{"compound": "ZrSi2", "space_group": "Cmcm", "method": "r2SCAN", "net magnetic moment [μB/formula unit]": 0.00}
{"compound": "PbCu2O4", "space_group": "I41/a, no. 88", "method": "PBE", "magnetic moment [μB per formula unit]": 0.00}
{"compound": "SrGaCl", "space_group": "P-3m1, no. 164", "method": "r2SCAN+rVV10", "net moment per formula unit [μB]": 0.00}
{"compound": "KNb2S4", "space_group": "Pmm2, no. 25", "method": "r2SCAN", "total magnetic moment per formula unit [μ_B]": 0.00}
{"compound": "BaZnOSe", "space_group": "R3m, no. 160", "method": "rev-vdW-DF2", "magnetic moment per formula unit [μB]": 0.00}
{"compound": "Li2CuAl", "space_group": "R-3m, no. 166", "method": "r2SCAN+rVV10", "total magnetic moment per formula unit [μB]": 0.00}
{"compound": "K5Ag3F12", "space_group": "R-3", "method": "r2SCAN", "total magnetic moment [μB per formula unit]": 0.00}
{"compound": "Nb2MoO6", "space_group": "Pbcn, no. 60", "method": "r2SCAN", "magnetic moment per formula unit [μB]": 0.00}
{"compound": "ZnRu2O4", "space_group": "Fd-3m, no. 227", "method": "r2SCAN", "magnetic moment [μB per formula unit]": 2.00}
{"compound": "RbAlGeO4", "space_group": "Pna21", "method": "r2SCAN", "total magnetic moment per formula unit [μ_B]": 0.00}
{"compound": "O'3-NaNiO2", "space_group": "C2/m, no. 12", "method": "r2SCAN+rVV10", "remark": "other calculations of this phase find no net moment", "net magnetic moment [μB per formula unit]": 1.0}
{"compound": "BaMo2(PO4)3", "space_group": "R-3c, no. 167", "method": "r2SCAN+U", "magnetic moment [μB/formula unit]": 5.00}
{"compound": "Nb3MnRh4", "space_group": "Pmma, no. 51", "method": "r2SCAN", "net magnetic moment [μB per formula unit]": 0.00}
{"compound": "HfZrCN", "space_group": "R3m, no. 160", "method": "r2SCAN", "magnetic moment per formula unit [μB]": 0.00}
{"compound": "Cs2NiP2", "space_group": "Cmcm, no. 63", "method": "r2SCAN+rVV10", "magnetic moment [μB/formula unit]": 0.00}
{"compound": "GeSb2O5", "space_group": "Cmc21, no. 36", "method": "HSE06", "net magnetic moment [μB per formula unit]": 0.00}